With r2SCAN, we obtain for PbSr3O4 (Pm-3m) a net magnetisation per formula unit of 0.00 Bohr magnetons. With r2SCAN, we obtain for NaSiBO4 (I-4) a net magnetic moment of 0.00 μB per formula unit. With r2SCAN, we obtain for CuC4NH3I (P-1) a net moment per formula unit of 0.00 μB. Calculations on Nb3N2 (Immm) with r2SCAN yield a magnetic moment per formula unit of 0.00 μB.